At the N12 level, ZnCr<sub>2</sub>SnO<sub>6</sub> [R3] shows a maximum site-projected spin moment of 2.783 Bohr magnetons.
According to LDA+U, Mg2FeTaO6 [R3] (remark: not the ground state) has a maximum site-projected spin moment of 4.145 Bohr magnetons.
According to HSE06, Eu<sub>2</sub>O<sub>2</sub>Se [P-3m1] (uniaxial strain ∥ [11-20]: -3%) has a maximum site-projected spin moment of 5.968 Bohr magnetons, an E<sub>strain</sub> of 7.612 meV/atom and an axial stress under uniaxial loading (tensile positive) of -4.527 GPa.
At the M06-2X level, Rb<sub>2</sub>LiCrI<sub>6</sub> [P-3m1] ((0001)-plane biaxial strain: -1.5%) shows a maximum site-projected spin moment of 3.314 Bohr magnetons.
According to LDA, Ba<sub>3</sub>Mn<sub>2</sub>WO<sub>9</sub> [P-3m1] has a maximum site-projected spin moment of 3.519 Bohr magnetons.
At the HSE06 level, BaOsSbO6 [P312] shows a maximum site-projected spin moment of 2.208 Bohr magnetons.
At the LDA level, Ta<sub>2</sub>Ag<sub>9</sub>Ni [P4/mmm] (lattice parameters set to Ta<sub>2</sub>Pt<sub>9</sub>Ni values) (remark: doubtful: a missing or small moment may come from starting with too little spin, or none) shows a maximum site-projected spin moment of 0.000 Bohr magnetons.
Experiment gives unstrained NiTiO3 (R-3) an ordered moment of 2.3 μB (for Ni, neutron diffraction). At the PBEsol level, nickel titanium oxide [R32] (ε<sub>biax</sub> = -4.5% in the (0001) plane, all other strains zero) (remark: not the ground state; doubtful: the cell isn't fully relaxed) shows a maximum site-projected spin moment of 1.425 Bohr magnetons, an E<sub>strain</sub> of 73.58 meV/atom and an average in-plane normal stress (+ tensile, − compressive) of -25.19 GPa.
At the HSE06 level, Tl<sub>2</sub>MnSnSe<sub>4</sub> [I-42m] shows a maximum site-projected spin moment of 4.483 Bohr magnetons.
When BiFeO3 (R3c) is measured, the ordered moment is 3.75 μB (R3c, for Fe). According to vdW-DF-cx, rhombohedral bismuth iron oxide has a maximum site-projected spin moment of 3.630 Bohr magnetons.
According to MN12-SX, NbIrCoAl [F-43m] has a maximum site-projected spin moment of 1.874 Bohr magnetons.
According to HSE06, Sr2ScFe3O9 [P-3m1] (on the lattice of Sr2LaFe3O9) has a maximum site-projected spin moment of 3.977 Bohr magnetons.
At the TM level, SrMnSO<sub>6</sub> [P312] shows a maximum site-projected spin moment of 2.673 Bohr magnetons.
At the PBEsol level, In<sub>3</sub>Na<sub>2</sub>TiO<sub>6</sub> [C2/m] (remark: doubtful: the result may have an error that comes from the set-up or the analysis) shows a maximum site-projected spin moment of 0.527 Bohr magnetons.
At the HSE06 level, AgCuF<sub>6</sub> [R-3] ((11-20)-plane biaxial strain: -1.2%) shows a maximum site-projected spin moment of 1.252 Bohr magnetons, an E<sub>strain</sub> of 1.222 meV/atom and an average in-plane normal stress (+ tensile, − compressive) of -1.295 GPa.
At the PBEsol level, the (010) surface of Sr2FeNbO6 [P21/c] (8.3 Å film) (remark: not the ground state) shows a maximum site-projected spin moment of 3.695 Bohr magnetons.